CoMg₃Br₈ (space group R-3m); r2SCAN+U+rVV10; unit cell volume (hexagonal axes, 36 atoms) 940.3 Å³
PbTi₂B (space group Cmcm); DFT (r2SCAN); volume of the unit cell (Z = 4) 272.3 Å³
Ba3SiO (space group Imma); DFT (PBEsol); unit-cell volume (Z = 4) 590.5 Å³; volume per atom 29.52 Å³
Tl₄Ag₄S₆TeSe (space group P1); DFT (r2SCAN); unit cell volume 434.1 Å³; number of formula units Z 1; volume per atom 27.13 Å³
Zr2MoTc3 (space group P63/mmc); DFT (r2SCAN); conventional cell volume 208.1 Å³; number of atoms in the cell 12
C₁₃H₉NSe (space group P2₁2₁2₁); MACE-MPA-0+D3(BJ) (machine-learned potential) (remark: doubtful: it relaxed to a cell whose proportions differ from the given one's by over 8%); volume of the conventional unit cell (96 atoms) 1065 Å³
AlCd₂CuSe₄ (space group I-4); TM; unit cell volume 393.6 Å³; number of formula units Z 2
BaCuSF (space group P4/nmm); DFT (r2SCAN); conventional cell volume (8 atoms) 151.9 Å³
PdCuO₃ (space group Cmmm); r2SCANh; unit cell volume (Z = 4) 209.0 Å³
HgPb₂SSe₂ (space group Imm2); DFT (PBEsol); cell volume V 306.8 Å³; number of atoms in the cell 12
strontium orthogermanate (space group I4/mmm); rigid-ion Morse (force field); cell volume V (14 atoms) 184.0 Å³; volume per atom 13.14 Å³
W₇Ti₂N₁₀ (space group P4/mmm); DFT (r2SCAN); cell volume V 209.0 Å³; number of formula units Z 1
Mg₂AgAu (space group P4/mmm); DFT (PBEsol); unit cell volume (4 atoms) 69.70 Å³
trihafnium tetranitride (space group C2/m); vdW-DF2; conventional cell volume (Z = 2) 194.1 Å³
RhHfGe (space group Pnma); r2SCAN+rVV10; unit-cell volume 194.3 Å³; number of formula units Z 4
MnAuSrAs₂ (space group I-4m2); DFT (r2SCAN); cell volume 220.6 Å³; number of atoms in the cell 10